{"compound": "CsPu2F7", "space_group": "Cmmm", "method": "r2SCAN", "sizes of spin moments (with spin-orbit coupling, Pu) [μB]": 4.23}
{"compound": "WYN3", "space_group": "P2_1/m", "system": "(100) surface, top layer N, then Y", "method": "r2SCAN", "tensile surface stress averaged over directions [N/m]": -0.3}